When B migration by the vacancy mechanism in GaN (P63mc) (wurtzite, on Ga's site, paired with a vacancy of Ga, charge -3) is calculated with r2SCAN, the migration energy (E$_m$) for three-dimensional transport is 2.06 eV and the energy of the highest saddle point for an impurity jump is 2.06 eV. We ran HSE06 on Fe migration by the interstitial mechanism in BN (hexagonal, charge 0, unpaired electrons: 2) (remark: this method missed its lab check) and found that its migration energy within the (0 0 1) plane is 0.77 eV. When Ag diffusing interstitially in tetragonal SrTiO$_3$ (I4/mcm) (q=+1) is calculated with r2SCAN, the migration energy (E$_m$) for three-dimensional transport is 1.29 eV. We ran r2SCAN on diffusion of C-site Sb via C vacancies in diamond-cubic C (Fd-3m) (q=-1) (remark: r2SCAN's barrier changed by -0.91 eV from the smaller supercell to the larger, so it may not be converged in the cell's size) and found that its migration energy (E$_m$) for three-dimensional transport is 10.07 eV and its energy of the highest saddle point for an impurity jump is 10.07 eV. We ran r2SCAN on Al diffusing interstitially in zinc blende GaAs (F-43m) (q=+1) and found that its migration energy (E$_m$) for three-dimensional transport is 1.45 eV. We ran CCSD(T) embedded in RPA+ on C diffusing interstitially in zinc blende GaP (q=+2) (remark: The region's orbitals weren't clearly set apart from the rest in both structures, so the two regions may not be alike) and found that its migration energy barrier for 3D percolation is 1.18 eV. When Fe migration by the vacancy mechanism in YOF (R-3m) (rhombohedral, on Y's site, paired with a vacancy of Y, charge -3, unpaired electrons: 5) is calculated with r2SCAN, the migration barrier within the (0 0 1) plane is 3.23 eV, the energy of the highest saddle point for an impurity jump is 2.58 eV and the activation barrier for 3D migration (upper bound) is 3.82 eV. We ran HSE06 on diffusion of Si-site Se via Si vacancies in diamond-cubic Si (q=0, unpaired electrons: 2) (remark: If the spin changes on the way, to 0 unpaired electrons, the barrier in r2SCAN could be as low as 2.00 eV; If the spin changes on the way, to 0 unpaired electrons, the barrier in HSE06 could be as low as 2.01 eV; this method missed its lab check) and found that its migration energy barrier for 3D percolation is 2.23 eV. We ran r2SCAN on P diffusing interstitially in bixbyite Y$_2$O$_3$ (Ia-3) (q=-1) and found that its migration energy (E$_m$) for three-dimensional transport is 1.20 eV. We ran r2SCAN on H migration by the interstitial mechanism in ZrO2 (P21/c) (monoclinic, charge -1) and found that its migration barrier within the (1 0 0) plane is 1.49 eV and its activation barrier for 3D migration (upper bound) is 2.06 eV. We ran HSE06 on vanadium diffusing interstitially in orthorhombic Si$_2$N$_2$O (q=+2, unpaired electrons: 3) (remark: this method missed its lab check) and found that its migration barrier along [0 0 1] is 0.64 eV. When migration of the Li vacancy in LiTa$_3$O$_8$ (C2/c) (ion charge: 1, path: the easiest) is calculated with HSE06 on a learned potential's paths, the migration barrier E$_m$ is 1.05 eV. We ran r2SCAN on C diffusing interstitially in ordered zinc blende In$_{0.5}$Ga$_{0.5}$As (P-4m2) (q=0, unpaired electrons: 2) (remark: The search reached its limit of time before it had tried every likely hop, so a lower path is likelier than usual; In r2SCAN, with 0 unpaired electrons, a form that isn't compact lies up to 0.2 eV below the one that the barrier counts from; In r2SCAN, at the highest saddle, a mostly filled level lies 0.22 eV above the host's conduction edge, so with that method's gap the defect may not hold this charge there; In HSE06 the form with 0 unpaired electrons is 0.08 eV lower, and its own barrier is 0.68 eV) and found that its migration barrier within the (0 0 1) plane is 0.67 eV and its activation barrier for 3D migration (upper bound) is 1.80 eV. When H migration by the interstitial mechanism in GaSb (F-43m) (zinc-blende, charge +1) is calculated with r2SCAN, the migration energy (E$_m$) for three-dimensional transport is 0.55 eV. When Li migration by the vacancy mechanism in KLiTe (P4/nmm) (charge: 1, path: the easiest) is calculated with r2SCAN+rVV10 on a learned potential's paths, the migration barrier E$_m$ is 0.62 eV. When Li migration by the interstitial mechanism in Li8TaNb7O24 (R3) (charge: 1, path: the easiest) is calculated with HSE06 on a learned potential's paths, the migration barrier E$_m$ is 0.76 eV.